- Y2In5Ga (Pbam): r²SCAN C44 31.5 GPa, C55 31.7 GPa, C66 27.9 GPa
- La2Rh5Cu5 (Pmmm): r²SCAN C11 264 GPa, C12 108 GPa, C13 92.0 GPa, C22 234 GPa, C23 117 GPa, C33 229 GPa
- C18H18Cl2F4N2Pd (P-1): r²SCAN+rVV10 C24 -0.3 GPa, C25 -1.3 GPa, C26 -1.2 GPa, C34 6.6 GPa, C35 -6.3 GPa, C36 0.4 GPa
- Cs (Im-3m): r²SCAN C11 2.2 GPa, C12 1.7 GPa, C44 1.2 GPa; vs expt.: C11 2.47 GPa (bcc, single crystal, 78 K), C12 2.06 GPa (cubic, single crystal, 78 K), C44 1.44 GPa (bcc, single crystal, 280 K)
- BaCu2P2S6 (P-1): r²SCAN C44 19.6 GPa, C55 8.4 GPa, C66 25.5 GPa, C14 -4.0 GPa, C15 2.9 GPa, C16 -0.4 GPa
- NiCuSb (F-43m): r²SCAN C11 159 GPa, C12 109 GPa, C44 37.8 GPa
- C5H6ClN3O2 (P-1): r²SCAN+rVV10 C24 -3.7 GPa, C25 -1.3 GPa, C26 6.7 GPa, C34 4.2 GPa, C35 2.9 GPa, C36 3.6 GPa
- Sc2Zr (C2/m): r²SCAN C11 116 GPa, C12 37.1 GPa, C13 41.8 GPa, C22 130 GPa, C23 42.3 GPa, C33 124 GPa